Simulation summary

SbSe₂ in P3̄m1, nanosheet, 1 monolayer | rVV10 | D(E) averaged from about 0.2 eV below to about 0.2 eV above EF: 0.718 states/eV per atom
C₁₀H₆CoN₆NaO₈ in P1̄ | HSE06 hybrid DFT | calculated minimum direct band gap: 3.76 eV | calculated energy gap including spin-orbit interaction: 3.72 eV
Mg₂CdSeS₂ in Cmc2₁, magnesium-site vacancy | HSE06 hybrid DFT | trap level Et − Ev (4+/2+): 0.16 eV | trap depth Ec − Et (4+/2+): 3.28 eV | trap level Et − Ev (2+/0): 1.24 eV | trap depth Ec − Et (2+/0): 2.20 eV | trap level Et − Ev (0/1-): 1.54 eV | trap depth Ec − Et (0/1-): 1.90 eV
CaPd₄Sn₆ in I4̄2m | r2SCAN meta-GGA (remark: elastically unstable) | 11 component of the elastic stiffness tensor in Voigt notation: 84.6 GPa | 12 component of the elastic stiffness tensor in Voigt notation: 94.8 GPa | 13 component of the elastic stiffness tensor in Voigt notation: 60.8 GPa | 33 component of the elastic stiffness tensor in Voigt notation: 137 GPa | 44 component of the elastic stiffness tensor in Voigt notation: 18.1 GPa | 66 component of the elastic stiffness tensor in Voigt notation: 0.3 GPa
RhPd₂In₄ in I4/mmm, neutral antisite rhodium on the indium sublattice, 28 atoms per supercell | r2SCAN meta-GGA | D(E) averaged from about 0.4 eV below to about 0.4 eV above EF: 0.433 states/eV per atom
magnesium sulfate (MgSO₄) in I4₁/amd, (110) facet, t_film = 9.3 Å | HISS | calculated lowest direct bandgap: 8.188 eV
stannite Cu2ZnSiTe4 in I-42m | r2SCAN+rVV10 | calculated minimum direct band gap: 0.60 eV | calculated energy gap including spin-orbit interaction: 0.33 eV; vs experiment: band gap 1.47 eV (stannite, 300 K, direct), band gap 1.47 eV (tetragonal)
YAlB₄ in Pbam | r2SCAN meta-GGA | 11 component of the elastic stiffness tensor in Voigt notation: 510 GPa | 12 component of the elastic stiffness tensor in Voigt notation: 61.2 GPa | 13 component of the elastic stiffness tensor in Voigt notation: 44.9 GPa | 22 component of the elastic stiffness tensor in Voigt notation: 511 GPa | 23 component of the elastic stiffness tensor in Voigt notation: 50.1 GPa | 33 component of the elastic stiffness tensor in Voigt notation: 335 GPa
Sc₃Au₂Ga in P4/mmm | r2SCAN meta-GGA | electronic density of states at the Fermi level N(EF): 0.56 per eV per atom
La₂PdAl₆Si₄ in R3̄m | r2SCAN meta-GGA | nearest-neighbour Al–Si distance: 2.51 Å | nearest-neighbour Pd–Al distance: 2.53 Å | nearest-neighbour La–Si distance: 3.07 Å
Mn₂FeSi in I4/mmm | r2SCAN meta-GGA | electronic density of states at the Fermi level N(EF): 0.43 per eV per atom
ScCr2GeS6 in R3 | r2SCAN meta-GGA | PDOS(EF) of scandium 3d orbitals per eV per atom of Sc: 0.15 | PDOS(EF) of chromium 3d orbitals per eV per atom of Cr: 0.29 | PDOS(EF) of germanium 4s orbitals per eV per atom of Ge: 0.25 | PDOS(EF) of germanium 4p orbitals per eV per atom of Ge: 0.016 | PDOS(EF) of sulfur 3p orbitals per eV per atom of S: 0.11